Calculated properties

Calculations on Sr₈Pd₂Au in C2/m with r²SCAN yield a heat of formation of -0.39 eV/atom. Calculations on Ca2Cu3ZnP4 in P-4m2 with r²SCAN yield a heat of formation of -0.63 eV/atom. Calculations on La₂PdCuSb₂O₂ in P4̄m2 with r²SCAN yield a heat of formation of -1.94 eV/atom. With r²SCAN, we obtain for GdAlO3 perovskite in Pnma a heat of formation of -3.58 eV/atom. Measurements on GdAlO3 (Pnma) find a formation enthalpy of -1785 kJ/mol, or -3.7001 eV/atom (perovskite, 298 K).